Computed values

crystal	symmetry	case	theory	remark	result
Cs2NaUOF5	I4mm	-	r2SCAN+U	-	electron DOS mass m_de 19 m_e; effective density of states for electrons at T = 300 K 2e+21 cm⁻³; gap to the next-higher conduction band in the same spin channel 0.01 eV; opposite-spin CB edge relative to the overall CB minimum 0.63 eV; valence band DOS mass 23 m_e; N_v at 300 K 2.8e+21 cm⁻³
Sc₃LaTe₆	P2₁/m	-	r2SCAN+rVV10	-	minimum scandium–tellurium bond distance d_min 2.85 Å; minimum lanthanum–tellurium bond distance d_min 3.25 Å
WMoSe4	P-3m1	electrons	r2SCAN + SOC	The undoped crystal's own electrons and holes change the coefficient by 10 μV/K or more up to 10¹⁸ per cm³ at 900 K, and the second set's often at heavier doping and lower temperature too. Those values hang on the gap, and on giving electrons and holes the same relaxation time. r2SCAN usually makes a gap too narrow. HSE06 gives these bands a gap of 1.31 eV	S at carrier concentration 1e+18 cm⁻³ and T = 300 K -590 μV K⁻¹; S at carrier concentration 1e+19 cm⁻³ and T = 300 K -393 μV K⁻¹; S at carrier concentration 1e+20 cm⁻³ and T = 300 K -205 μV K⁻¹; S at carrier concentration 1e+21 cm⁻³ and T = 300 K -66 μV K⁻¹
VCrF₆	R-3	evaluated at temperature T = 600 K	r2SCAN+U	-	median mean free path of heat carriers 11 nm; v_median of heat-carrying phonons 3.7 km/s; median phonon lifetime (heat-carrying modes) 3.0 ps
melt-quenched amorphous Zr₂Al₂O₇	-	cobalt interstitial defect, mean of the individual site values	HSE06	this method missed its lab check; a learned potential made the glass; only 2 of 6 sites gave a value	E_t − E_V, vertical transition +3 → +4 -0.50 eV; vertical transition level (+3 → +4), depth below the conduction band minimum 5.71 eV
MoRb₄S₄	P-43m	neutral sulfur vacancy defect, supercell of 36 atoms	r2SCAN	-	average displacement of first-nearest-neighbor atoms away from the defect site 0.543 Å; maximum displacement of a host atom from its unrelaxed position 0.543 Å
GaCuY₂	P2₁/m	-	r2SCAN	-	magnetic polarization J 0.018 T; spin polarization ratio at the Fermi level 34 %
ZrTi2O6	Cm	at 300 K	r2SCAN	-	lattice contribution to the thermal conductivity parallel to a 2.5 W/mK; κ_lat (b axis) 2.9 W/mK; lattice thermal conductivity κ_l in the c direction 2.0 W/mK